First-principles data

Mn11Pd21 (P4/mmm)
functional: DFT (r2SCAN)
net magnetic moment per formula unit: 21.10 μB

RuFe3N (C2)
functional: DFT-PBEsol
remark: another spin order may be lower
total spin moment per formula unit: 6.60 μB

Mn2AlO5 (Cmcm)
functional: PBE+U
remark: another spin order may be lower
magnetic moment per formula unit: 7.00 μB

La2Zn15Ga2 (R-3m)
functional: DFT (r2SCAN)
net magnetic moment: 0.00 μB per formula unit

Fe2Al2Si3 (Cmcm)
functional: DFT (r2SCAN)
remark: the magnetic order is undecided
net magnetic moment: 0.00 μB/formula unit

Sr6Y2Cr4O15 (C2)
functional: PBE+U
total spin moment: 0.00 μB per formula unit

Lu2Co9Ge8 (P6/mmm)
functional: DFT (r2SCAN)
total magnetic moment: 0.00 μB/formula unit

PdPtF6 (P-31c)
functional: DFT-PBE
magnetic moment: 0.00 μB/formula unit

DyCd8 (I4/mmm)
functional: DFT (r2SCAN)
remark: 4f moments left out
magnetic moment: 0.00 μB/formula unit

Ir3Cu (Pm-3m)
functional: revTPSS
total spin moment: 0.00 μB per formula unit

AlSb (F-43m)
functional: r2SCANh
total magnetic moment per formula unit: 0.00 μB

SnPO3Cl3 (P-1)
functional: DFT (r2SCAN)
total magnetic moment: 0.00 μB per formula unit

Cu4(SO4)Se (P4/nbm)
functional: r2SCAN+rVV10
magnetic moment: 0.00 μB per formula unit

V6C5 (P3_112)
functional: DFT (r2SCAN)
net magnetic moment: 0.00 μB per formula unit

InVO4 (I41/amd)
functional: DFT (r2SCAN)
net moment: 0.00 μB per formula unit

VSnS2Se2 (C2/m)
functional: hybrid DFT (HSE06)
remark: another spin order may be lower
net magnetic moment: 1.01 μB/formula unit